DFT results

ZrScAcBaO₆ in P1 was studied in HSE06 hybrid DFT, where its calculated E_g equals 5.51 eV. Within HSE06 + SOC, gallium selenide (GaSe₂) in P1̄ is found to have an intrinsic σ/τ at 900 K of 0.0033 ×10¹⁸ per Ω m s. Within r2SCAN+rVV10, Sn5Te4Se in I4/m is found to have a V/N of 30.7 Å³/atom. Within r2SCAN meta-GGA, MgRh2Ga4 in P42/mnm is found to have an absorptive part ε_2 of the interband dielectric function averaged from 800 to 2500 nm of 25.